DFT results

Compound & Space group & Case & Functional & Remark & Result \\
\hline
wurtzite aluminum nitride & - & Cr-on-Al substitution & HSE06 & - & charge-state transition level (2+/+) referenced to the VBM 0.15 eV; charge-state transition level (2+/+) under the CBM 5.44 eV; charge-state transition level (+/0) referenced to the VBM 2.50 eV; charge-state transition level (+/0) under the CBM 3.10 eV; charge-state transition level (0/-) referenced to the VBM 3.59 eV; charge-state transition level (0/-) under the CBM 2.01 eV \\
monoclinic Sc$_{2}$Se$_{2}$S & C2/m & F-on-S substitution & r²SCAN with HSE06 band edges & - & charge-state transition level (+/0) referenced to the VBM 1.52 eV; charge-state transition level (+/0) under the CBM 0.01 eV \\
rhombohedral GaCdPS & R3m & Eu-on-Cd substitution & r²SCAN with HSE06 band edges & - & charge-state transition level (+/0) referenced to the VBM 0.55 eV; charge-state transition level (+/0) under the CBM 1.58 eV \\
tetragonal calcium selenogallate & I422 & Se-on-Ga antisite & r²SCAN+rVV10 with HSE06 band edges & further charges may be stable & charge-state transition level (-/3-) referenced to the VBM 1.90 eV; charge-state transition level (-/3-) under the CBM 0.73 eV \\
GaVO4 & C2/m & interstitial O & r²SCAN with HSE06 band edges & - & charge-state transition level (2+/+) referenced to the VBM 0.98 eV; charge-state transition level (2+/+) under the CBM 2.73 eV; charge-state transition level (+/0) referenced to the VBM 1.60 eV; charge-state transition level (+/0) under the CBM 2.11 eV; charge-state transition level (0/2-) referenced to the VBM 1.95 eV; charge-state transition level (0/2-) under the CBM 1.76 eV \\
alpha-SnS & Pnma & interstitial Sn & r²SCAN+rVV10 with HSE06 band edges & - & charge-state transition level (4+/3+) referenced to the VBM 0.11 eV; charge-state transition level (4+/3+) under the CBM 1.07 eV; charge-state transition level (3+/2+) referenced to the VBM 0.16 eV; charge-state transition level (3+/2+) under the CBM 1.02 eV; charge-state transition level (2+/0) referenced to the VBM 0.74 eV; charge-state transition level (2+/0) under the CBM 0.44 eV \\
trigonal Sr$_{3}$P$_{6}$O$_{6}$N$_{8}$ & P$\bar{3}$ & N vacancy, on the 6g position, fractional coordinates 0.03, 0.33, 0.39 & r²SCAN with HSE06 band edges & further charges may be stable & charge-state transition level (+/-) referenced to the VBM 3.15 eV; charge-state transition level (+/-) under the CBM 2.87 eV; charge-state transition level (-/2-) referenced to the VBM 4.41 eV; charge-state transition level (-/2-) under the CBM 1.60 eV; charge-state transition level (2-/3-) referenced to the VBM 5.01 eV; charge-state transition level (2-/3-) under the CBM 1.00 eV \\
cubic Zn$_{3}$MgS$_{4}$ & P$\bar{4}$3m & S interstitial & HSE06 & further charges may be stable & charge-state transition level (2+/0) referenced to the VBM 0.56 eV; charge-state transition level (2+/0) under the CBM 3.01 eV; charge-state transition level (0/2-) referenced to the VBM 3.36 eV; charge-state transition level (0/2-) under the CBM 0.21 eV \\
yavapaiite-type BaGeP$_{2}$O$_{8}$ & - & O interstitial & HSE06 & - & charge-state transition level (+/0) referenced to the VBM 1.49 eV; charge-state transition level (+/0) under the CBM 5.05 eV; charge-state transition level (0/2-) referenced to the VBM 3.43 eV; charge-state transition level (0/2-) under the CBM 3.11 eV \\
orthorhombic RhGeTe & Pbca & Rh vacancy & HSE06 & further charges may be stable & charge-state transition level (+/0) referenced to the VBM 0.28 eV; charge-state transition level (+/0) under the CBM 0.38 eV \\
amorphous TiO2 & - & Mg on Ti's site, mean over sites & HSE06 & this method failed its lab check; a learned potential made the glass & charge-state transition level (0/-) referenced to the VBM 2.35 eV; charge-state transition level (0/-) under the CBM 1.89 eV; charge-state transition level (-/2-) referenced to the VBM 1.34 eV; charge-state transition level (-/2-) under the CBM 2.90 eV; charge-state transition level (0/2-) referenced to the VBM 1.85 eV; charge-state transition level (0/2-) under the CBM 2.40 eV \\
monoclinic Zn$_{2}$Sr$_{2}$As$_{3}$ & C2/m & Te-on-As substitution, atomic position 4i: 0.35, 0, 0.71 & HSE06 & - & charge-state transition level (+/0) referenced to the VBM 0.64 eV; charge-state transition level (+/0) under the CBM 0.01 eV \\